| Compound | Symmetry | Theory | Remark | Magnetic moment [μB per atom] | measured |
|---|---|---|---|---|---|
| AsS2BrF6 | P1 | r²SCAN+D4 | - | 0.00 | - |
| sodium lanthanum oxide | I4_1/amd | HSE06 | - | 0.00 | - |
| europium(II) oxide | P6_3/mmc | r²SCAN+rVV10 | - | 3.50 | EuO (Fm-3m): saturation moment per atom 3.4 μB (ground state) |
| Ca2PtCuP2 | P-6m2 | r²SCAN+rVV10 | - | 0.00 | - |
| VZrS4 | P2/m | PBE+D3(BJ) | - | 0.17 | - |
| Hf3Nb6Se | Cmcm | r²SCAN+rVV10 | - | 0.00 | - |
| HoCoIn5 | P4/mmm | r2SCAN | 4f moments left out | 0.00 | - |
| KNa2AgBr4 | P4/mmm | r²SCAN+rVV10 | - | 0.00 | - |
| YMnH8 | I-4m2 | r2SCAN | - | 0.00 | - |
| MgIn2 | Cmmm | r2SCAN | - | 0.00 | - |
| PdBO2 | R-3m | r2SCAN | - | 0.00 | - |
| CsAuHg | F-43m | PBE | - | 0.00 | - |
| Zn2TaN3 | Cmc2_1 | PBE | - | 0.00 | - |
| L10 NiPd | - | PBE | - | 0.54 | - |
| Ti2VIr2B2 | Cmmm | r2SCAN | - | 0.00 | - |
| Hg3PClF5 | Cm | r²SCAN+rVV10 | - | 0.00 | - |
| SrMnZnGe2 | I-4m2 | r2SCAN | - | 0.78 | - |
| cesium lead trifluoride | P4mm | r²SCAN+rVV10 | - | 0.00 | - |
| Cs2BrCl5 | Pmc21 | r²SCAN+rVV10 | - | 0.00 | - |
| CuBS2 | C222 | r2SCAN | - | 0.00 | - |
| TaNbS | P4/nmm | optB86b-vdW | - | 0.00 | - |
| laurionite-type lead iodide hydroxide | - | r2SCAN | - | 0.00 | - |
| Na3AlP2 | Ibam | r2SCAN | - | 0.00 | - |
| MgFeRu4Sb2 | I4_1/amd | r²SCAN+rVV10 | - | 0.51 | - |